We ran HSE06 on BeSnPSb (space group Cc, monoclinic) and found that its cell volume per atom is 23.4 Å³ per atom.
We ran r2SCAN+rVV10 on Tl2CuBr4 (space group P4/mmm) and found that its cell volume per atom is 33.3 Å³ per atom.
We ran r2SCAN+D3(BJ) on ScZnRhO4 (space group Imma, orthorhombic) and found that its cell volume per atom is 11.2 Å³ per atom.
We ran r2SCAN on Fr2RhF5 (space group P4/mmm, tetragonal) ((001)-plane biaxial strain: -1%) and found that its cell volume per atom is 22.8 Å³ per atom.